Computed values

* MnLa$_{2}$H$_{7}$ (R$\bar{3}$m), start: HSE06: derived from G₀W₀@HSE06 E$_{g}$(HSE06) − E$_{g}$(G0W0) 0.33 eV